DFT results

We ran r²SCAN+rVV10 on TlCaSeBr (R3m) and found that its hole effective mass m$_h$* in the (001) plane is 1.1 m_e and its effective hole mass along the crystallographic c axis is 0.33 m_e. When BaZnSnF$_6$ (No. 143) is calculated with DFT (r2SCAN), the hole effective mass m$_h$* in the (001) plane is 4.0 m_e and the effective hole mass along the crystallographic c axis is 3.2 m_e.